Computed values

formula	space group	system	theory	result
chalcopyrite CuBSe2	-	ε_biax = +1.5% in the (001) plane	r²SCAN+D3(BJ)	strain energy 3.193 meV per atom; mean biaxial stress (tension positive) 1.999 GPa
Ir3Si	I4/mcm, No. 140	ε_biax = -1% in the (110) plane	r²SCAN	strain energy 5.223 meV per atom; mean biaxial stress (tension positive) -6.102 GPa
spinel cadmium aluminate	Fd-3m, No. 227	+3% shear, axes [110] and [001]	MACE-MPA-0 (machine-learned potential)	strain energy 3.230 meV per atom; shear stress component 3.196 GPa
rubidium magnesium chloride (RbMgCl3)	Pm-3m, No. 221	ε_biax = +1% in the (110) plane, all other strains zero	PBEsol+D3	strain energy 0.859 meV per atom; mean biaxial stress (tension positive) 0.902 GPa